We ran r2SCAN meta-GGA on CdLi<sub>2</sub>Cl<sub>4</sub> (Imma, orthorhombic) and found that its electron mass parallel to the b-axis is 0.43 m0, its effective electron mass in the a direction is 0.45 m0 and its effective mass of electrons along the crystallographic c axis is 0.48 m0.
When TlC3H2S (P-1) is calculated with r2SCAN meta-GGA, the energy separation between the two highest valence bands is 0.02 eV.
When the GaAs–Al<sub>0.125</sub>Ga<sub>0.875</sub>As<sub>0.9375</sub>P<sub>0.0625</sub> heterointerface (substrate: GaAs(001)) is calculated with HSE06 with spin–orbit coupling, the band offset CBM(Al<sub>0.125</sub>Ga<sub>0.875</sub>As<sub>0.9375</sub>P<sub>0.0625</sub>) − CBM(GaAs) is 0.095 eV, the band offset VBM(GaAs) − VBM(Al<sub>0.125</sub>Ga<sub>0.875</sub>As<sub>0.9375</sub>P<sub>0.0625</sub>) is 0.092 eV, the calculated energy gap of GaAs is 1.304 eV and the calculated energy gap of Al<sub>0.125</sub>Ga<sub>0.875</sub>As<sub>0.9375</sub>P<sub>0.0625</sub> is 1.491 eV.
When ordered InSe<sub>2.5</sub>S<sub>0.5</sub> (P1, triclinic) (uniaxial strain ε = +1% along [001]) is calculated with r2SCAN+D3(BJ), the longest In bond length in the first coordination shell is 2.658 Å and the strain averaged over the two transverse directions is -0.242 %.
We ran HSE06+D3 on Ga<sub>3</sub>AlTe<sub>3</sub>Se (Cm, monoclinic) (+1% equibiaxial strain in (001)) and found that its volume per atom is 29.9 Å³/atom.
When PtP<sub>2</sub>(110) covered by BeS(110) is calculated with r2SCAN+rVV10, the work of separation per unit area is 0.902 J/m^2, the d<sub>min</sub> (film–substrate) is 2.12 Å and the dipole potential step across the interface is -0.163 eV.
When holes in CdHgSeS (R3m, rhombohedral) is calculated with HSE06 with spin–orbit coupling, the peak thermoelectric power factor per relaxation time at 300 K for a thermopower magnitude of 100 μV/K or more is 4.7 ×10¹⁰ W/(m K² s).
We ran r2SCAN+rVV10 on ZnRbCsI<sub>4</sub> (P2<sub>1</sub>/m, monoclinic) and found that its calculated direct gap E<sub>g</sub>,dir with spin-orbit coupling included is 3.42 eV.